First-principles data

Compound & Space group & Method & Result \\
\hline
Ni1 Si2 & I4/mmm & AM05 & unit cell volume (6 atoms) 74.00 Å³ \\
pyrite CoS2 & - & vdW-DF2 & unit cell volume 190.0 Å³; number of atoms in the cell 12; volume per atom 15.83 Å³ \\
Si4GeC3 & P3m1 & DFT-PBE & unit cell volume (Z = 1) 107.4 Å³ \\
Hf1 Mg2 O4 & C2/m & DFT (r2SCAN) & unit cell volume (Z = 2) 178.5 Å³ \\
Na2 P1 Pd3 & P4332 & DFT (r2SCAN) & unit cell volume (24 atoms) 392.2 Å³; volume per atom 16.34 Å³ \\
K2FeGe2O6 & C2221 & PBE+U & unit cell volume 739.2 Å³; number of atoms in the cell 44 \\
Mg2ZnCd3S2Se4 & P1 & DFT-PBEsol & unit cell volume 302.4 Å³; number of atoms in the cell 12; volume per atom 25.20 Å³ \\
Al4 Te9 Tl2 & P-1 & r2SCAN+rVV10 & unit cell volume (Z = 1) 479.2 Å³ \\
Ir2 O6 V1 & P42/mnm & DFT (r2SCAN) & unit cell volume 186.7 Å³; number of atoms in the cell 18 \\
Be1 H4 Mg1 & Cmcm & DFT (r2SCAN) & unit cell volume 213.4 Å³; number of formula units Z 4; volume per atom 8.890 Å³ \\
F6 Lu1 Pb1 Rb1 & Cmc21 & DFT-PBE & unit cell volume (Z = 4) 592.2 Å³ \\
La4 Sb1 Sc1 Se2 & P2/m & DFT-PBEsol & unit cell volume 236.9 Å³; number of formula units Z 1 \\